First-principles data

Ni2BaSi2(110) surface in Cmcm
functional: learned potential, on a structure that it relaxed and DFT didn't
adsorption energy of CO by a learned potential, on a structure that it relaxed and DFT didn't: -1.17 eV